Computed values

SrSn3 (space group I4/mmm) | r²SCAN | unit cell volume 941.8 Å³ | number of atoms in the cell 32 | volume per atom 29.43 Å³
Tl2RbAsF6 (space group Fm-3m) | MS-PBEl | volume of the conventional unit cell 857.4 Å³ | number of atoms in the cell 40 | volume per atom 21.44 Å³
Cd3SeTe2 (space group Immm) | GGA-PBEsol | conventional cell volume 304.9 Å³ | number of atoms in the cell 12 | volume per atom 25.41 Å³
CaAl2PtPb (space group Fmm2) | r²SCAN | unit cell volume (20 atoms) 435.1 Å³
Hf2Pt2Cu2InAl (space group P-4m2) | r²SCAN | unit cell volume 130.3 Å³ | number of formula units Z 1
GaAlB2P4 (space group Amm2) | r²SCAN | volume of the conventional unit cell 252.5 Å³ | number of formula units Z 2 | volume per atom 15.78 Å³
Li6PO5I (space group F-43m) | LDA | unit cell volume 561.7 Å³ | number of atoms in the cell 52
VTiO4 (space group Cmmm) | GGA-PBE | conventional cell volume (12 atoms) 124.2 Å³
t-Te | GGA-PBE | cell volume V 104.2 Å³ | number of atoms in the cell 3
KLiS (space group P63/mmc) | WC | unit cell volume 134.2 Å³ | number of atoms in the cell 6 | volume per atom 22.37 Å³
WF5 (space group P-1) | r2SCAN+rVV10 | volume of the conventional unit cell (12 atoms) 158.5 Å³ | volume per atom 13.21 Å³
Ta4NbN5 (space group P-6m2) | SevenNet-l3i5 (machine-learned potential) | conventional cell volume 109.8 Å³ | number of formula units Z 1
YZrSn (space group P4/nmm) | r²SCAN | unit-cell volume (Z = 2) 157.8 Å³
CsRb2AlF6 (space group F-43m) | r²SCAN | volume of the unit cell 717.6 Å³ | number of atoms in the cell 40 | volume per atom 17.94 Å³
SrAg2S2 (space group I41/amd) | r²SCAN | unit-cell volume (20 atoms) 478.1 Å³ | volume per atom 23.91 Å³
Pb2SnO4 (space group Pnma) | GGA-PBEsol | unit cell volume (Z = 4) 502.2 Å³